Crystal; Symmetry; Functional; Result
BaMg2Co; Cmcm; MACE-MPA-0 (machine-learned potential); "conventional cell volume 422.4 Å³; number of atoms in the cell 16"
ordered HgS0.4Te0.6; R3m; PBEsol; "unit cell volume (hexagonal axes, 30 atoms) 921.6 Å³; volume per atom 30.72 Å³"
Na2O; P4/nmm; r2SCAN; unit cell volume (6 atoms) 81.54 Å³
Ba2TiSnO6; P4/mmm; SevenNet-0+D3(BJ) (machine-learned potential); "conventional cell volume (Z = 1) 136.3 Å³; volume per atom 13.63 Å³"
LiAg2Tl; I4/mmm; PBE; cell volume (Z = 2) 153.5 Å³
LuZn2; Imma; r2SCAN; "unit cell volume (12 atoms) 222.0 Å³; volume per atom 18.50 Å³"
Cu8Ga2Al; C2/m; r2SCAN; "unit cell volume 268.8 Å³; number of formula units Z 2; volume per atom 12.22 Å³"
PbSnS2; P4mm; rev-vdW-DF2; unit-cell volume (4 atoms) 101.7 Å³
CaIn2Sb; P4/mmm; r2SCAN; "unit cell volume 108.6 Å³; number of atoms in the cell 4"
Zr4GeBi7; Pm; PET-MAD-S 1.6 (machine-learned potential); unit cell volume (12 atoms) 309.8 Å³
Na3La2NdTe6; C2/m; r2SCAN+rVV10; unit cell volume (24 atoms) 808.6 Å³
PdAl; Cmcm; SG4; "cell volume 117.1 Å³; number of formula units Z 4"
CuSe; Pmmn; PBE+D3(BJ); volume of the unit cell (4 atoms) 69.86 Å³
GdPdHg; P-62m; PBE; cell volume V (9 atoms) 201.9 Å³
Mo4S3Te5; Cm; rev-vdW-DF2; "unit cell volume 542.4 Å³; number of formula units Z 2"
Pb3MgSnTe5; R3m; BEEF-vdW; "cell volume (hexagonal axes) 1024 Å³; number of atoms in the cell 30"
RuSi; R-3m; PBEsol; unit-cell volume (hexagonal axes, Z = 3) 73.94 Å³
Sr2S3; P-1; PET-MAD-S 1.6 (machine-learned potential); unit cell volume (5 atoms) 131.4 Å³
ScNi4Sn; F-43m; PBE; "unit cell volume 330.5 Å³; number of formula units Z 4; volume per atom 13.77 Å³"
Ni5Rh6Cu; Immm; r2SCAN; unit cell volume (Z = 2) 300.5 Å³
Ti3MoAl2; Cmmm; PBEsol; "cell volume 187.6 Å³; number of atoms in the cell 12; volume per atom 15.64 Å³"
AlB2-type WB2; P6/mmm; LDA; volume of the unit cell (Z = 1) 25.61 Å³
Ni2TiGe; Fm-3m; r2SCAN; unit-cell volume (Z = 4) 197.9 Å³
Hf3ZrCN3; Pmmm; MS0; "unit cell volume 94.31 Å³; number of atoms in the cell 8; volume per atom 11.79 Å³"
C22H14; P-1; HSE06+D3; "unit cell volume 672.4 Å³; number of atoms in the cell 72"
InGa2PAs2; P3m1; LDA; "unit cell volume 139.6 Å³; number of formula units Z 1"
CsNa2PSe4; I-42m; HSE06; "unit-cell volume (Z = 2) 505.0 Å³; volume per atom 31.56 Å³"
TaRhZn; P6_3/mmc; r2SCAN; "cell volume V 88.80 Å³; number of atoms in the cell 6"
Se; Pm-3m; r2SCAN+D4; "cell volume (1 atom) 21.96 Å³; volume per atom 21.96 Å³"
RbLiTe; P-6m2; r2SCAN; unit cell volume (3 atoms) 103.8 Å³
Zr3C; R3; r2SCAN; "volume of the conventional unit cell (hexagonal axes) 1580 Å³; number of atoms in the cell 84"
AgHg2GaTe4; I-42m; PBEsol; volume of the unit cell (16 atoms) 513.6 Å³